Simulation summary

LDA predicts that Ti4AlSiC2 [P-6m2] has a unit cell volume of 102.1 Å³ and a number of formula units Z of 1.

rev-vdW-DF2 predicts that C3 Hf1 Si2 [P3m1] has a volume of the conventional unit cell of 72.89 Å³, a number of formula units Z of 1 and a volume per atom of 12.15 Å³.

MS0 predicts that In2 N4 Sc1 Y1 [I-4m2] has a volume of the unit cell of 207.0 Å³ and a number of atoms in the cell of 16.

PET-OMat-S (machine-learned potential) gives C3 Si1 [P6<sub>3</sub>mc] a volume of the unit cell (Z = 2) of 65.64 Å³.

PET-MAD-S 1.6 (machine-learned potential) predicts that Pd2Ge [P63/mmc] has a cell volume V (6 atoms) of 89.12 Å³.

PBEsol gives Na4CuCl5 [R3m] a unit-cell volume (hexagonal axes) of 791.4 Å³, a number of atoms in the cell of 30 and a volume per atom of 26.38 Å³.

r2SCAN predicts that NbIn3 [I4/mmm] has a conventional cell volume (Z = 2) of 166.2 Å³ and a volume per atom of 20.77 Å³.

PBE gives Cu1 Pd5 Sn6 [P-3m1] a volume of the conventional unit cell (Z = 1) of 245.6 Å³.

r2SCAN gives Se1 Si1 Ti1 [P4/nmm] a volume of the conventional unit cell (Z = 2) of 105.0 Å³.

PET-OMat-S (machine-learned potential) predicts that C1 Cd2 Na2 Te1 [Pmm2] has a conventional cell volume (Z = 1) of 154.4 Å³.

PBEsol gives Mn1 Ru1 V2 [P4/mmm] a conventional cell volume of 48.96 Å³ and a number of formula units Z of 1.

PBE predicts that hexagonal gallium nitride has a unit cell volume (Z = 2) of 48.60 Å³.